Computed values

Cd5SeTe4 (I-4)
functional: PBEsol+D3
unit cell volume: 642.6 Å³
number of formula units Z: 2

FeNdS3 (Pm-3m)
functional: DFT-PBEsol
unit cell volume (5 atoms): 90.50 Å³

Mn3NiSn8 (P422)
functional: DFT-r2SCAN
remark: not the ground state
unit cell volume: 249.3 Å³
number of atoms in the cell: 12

Hg3SnTe2Cl6 (C2/m)
functional: r2SCAN+rVV10
unit cell volume (Z = 2): 702.0 Å³
volume per atom: 29.25 Å³

FeSi (P6/mmm)
functional: DFT-r2SCAN
unit cell volume: 77.22 Å³
number of formula units Z: 3
volume per atom: 12.87 Å³

Cd4HfSb4Sr (P2/m)
functional: MACE-MPA-0 (machine-learned potential)
remark: doubtful: it relaxed to a cell whose proportions differ from the given one's by over 8%
unit cell volume: 282.2 Å³
number of atoms in the cell: 10

CuIr4Pt (Amm2)
functional: PET-OMat-S (machine-learned potential)
unit cell volume (12 atoms): 172.8 Å³

willemite-II N4Si3 (I-43d)
functional: WC
unit cell volume (28 atoms): 271.8 Å³

PdZn2Zr2 (P4/mbm)
functional: DFT-r2SCAN
unit cell volume: 176.9 Å³
number of formula units Z: 2

BaBr6LaNa (P3)
functional: DFT-PBEsol
unit cell volume (Z = 1): 266.8 Å³

Cu2GeSe3 (Cmc21)
functional: DFT-r2SCAN
unit cell volume (Z = 4): 517.4 Å³

CsO3Ta (Pm-3m)
functional: DFT-r2SCAN
unit cell volume (Z = 1): 69.73 Å³

GeSiCSn (R3m)
functional: PET-OMAD-S (machine-learned potential)
unit cell volume (hexagonal axes, Z = 3): 219.8 Å³
volume per atom: 18.32 Å³

AlAs2Ga3Sb2 (Pmm2)
functional: optPBE-vdW
unit cell volume: 217.3 Å³
number of atoms in the cell: 8
volume per atom: 27.16 Å³

Pb2HgSe2Te (Cm)
functional: optPBE-vdW
unit cell volume: 384.0 Å³
number of formula units Z: 2

AlBaKTe4Zn (I222)
functional: r2SCAN+rVV10
unit cell volume (16 atoms): 499.4 Å³

SeSn (P63mc)
functional: DFT (LDA)
unit cell volume (Z = 2): 127.0 Å³

CePt (Cmcm)
functional: BLYP
unit cell volume: 204.6 Å³
number of atoms in the cell: 8
volume per atom: 25.57 Å³

KTl2AcBr6 (P21/c)
functional: r2SCAN+rVV10
unit cell volume: 740.8 Å³
number of formula units Z: 2
volume per atom: 37.04 Å³

Nb5VW4 (P4/mmm)
functional: MACE-MPA-0 (machine-learned potential)
unit cell volume: 168.5 Å³
number of atoms in the cell: 10
volume per atom: 16.85 Å³

O5Ta2 (C2/m)
functional: r2SCAN+rVV10
unit cell volume: 1006 Å³
number of formula units Z: 8

Cr2HfInK2Se8 (C2/m)
functional: DFT-r2SCAN
unit cell volume: 785.4 Å³
number of formula units Z: 2
volume per atom: 28.05 Å³

Au3Y4Zn (P4/mmm)
functional: DFT-r2SCAN
unit cell volume (Z = 1): 183.4 Å³
volume per atom: 22.92 Å³

In2NiO5Sr (C2/m)
functional: r2SCAN+U
unit cell volume: 450.4 Å³
number of formula units Z: 4

AsBi2In6Ti15 (Fmmm)
functional: DFT-PBEsol
unit cell volume: 1707 Å³
number of formula units Z: 4

ClInLiP (P-6m2)
functional: PET-MAD-S 1.6 (machine-learned potential)
unit cell volume: 102.2 Å³
number of formula units Z: 1

ThReN3 (R-3c)
functional: r2SCAN+rVV10
unit cell volume (hexagonal axes): 363.3 Å³
number of formula units Z: 6

BaCu4Pt (P-6m2)
functional: PET-OMAD-S (machine-learned potential)
unit cell volume (Z = 1): 100.5 Å³

AgCl5Cs2Pd (P4/mmm)
functional: r2SCAN+rVV10
unit cell volume (9 atoms): 261.0 Å³

Ca2NSbSr (P4/mmm)
functional: LAK
unit cell volume: 126.1 Å³
number of formula units Z: 1

Na2Te5 (C2/m)
functional: DFT-PBEsol
unit cell volume (14 atoms): 452.4 Å³

Rb3Cl2Br (P-6m2)
functional: DFT-PBE
unit cell volume: 236.2 Å³
number of formula units Z: 1